First-principles data

Ni10Zn8PbTe2 in I4/mmm, #139; r2SCAN; calculated bandgap energy: 0.0 eV
Rb2In4IClBr4 in Cmmm, #65; mBEEF; mean atomic volume: 41 Å³/atom
AgZnAl2 in P4mm, #99; r2SCAN; 400–700 nm absorption cross section per volume of a sphere in water in the small-particle limit: 6.3 μm²/μm³; 700–1350 nm absorption cross section per volume of a sphere in water in the small-particle limit: 1.9 μm²/μm³
HfNiSi in Pnma, #62; HSE06; calculated band gap with SOC: 0.00 eV